Crystal & Space group & System & Theory & Computed Kane parameter E$_p$ for the transition across the lowest direct bandgap [eV] \\
\hline
lutetium molybdate & Pbcn & - & DFT (r2SCAN) & 0.19 \\
orthorhombic indium(II) sulfide & - & - & DFT (r2SCAN) & 2.46 \\
SrHgB$_2$O$_5$ & P-1 & gap: HSE06, wavelength: 589, thickness: 500 & DFT (r2SCAN) & 0.00 \\